formula; symmetry; theory; result
BaF2 (111) (Fm-3m) grown on Ge2Sb2Te5 (0001) (P-3m1); -; r2SCAN+rVV10; "work of interfacial separation 0.298 J/m^2; shortest nearest-neighbor distance across the interface 3.48 Å; interface dipole -0.214 eV"
Cu6Zn3As4S12; R3; r2SCAN meta-GGA; bandgap at 300 K computed with the r²SCAN functional 0.77 eV